Simulation summary

## Sr$_2$Pd$_3$O$_5$ (Cmmm)
BEEF-vdW results
mean atomic volume: 15.0 A^3/atom